V$_{2}$Te$_{3}$ (C2/m, monoclinic), two-dimensional crystal, 1-layer
functional: rVV10
cleavage energy E$_{cl}$: 0.44 J/m²

Eu$_{3}$ZnNb$_{2}$O$_{9}$ (P$\bar{3}$m1, trigonal)
functional: r²SCAN
4d orbital population per Nb atom (occupied states): 2.6
niobium 4d band centre (filled states only, valence band top at zero): -6.78 eV
2p orbital population per O atom (occupied states): 4.9
oxygen 2p band centre (filled states only, valence band top at zero): -5.33 eV

Sr$_{8}$Co$_{3}$Ru (Pm$\bar{3}$m, cubic), using the Sr$_{8}$RuIr$_{3}$ cell parameters
functional: LDA
remark: doubtful
total magnetic moment per atom: 0.11 μB per atom

TlGeIrO$_{6}$ (P$\bar{3}$1c, trigonal)
functional: r²SCAN
E_above_hull: 60 meV atom⁻¹
cohesive energy (E$_{coh}$): 4.46 eV per atom
theoretical density: 8.84 g/cm3
SOC-corrected formation energy: -1.112 eV per atom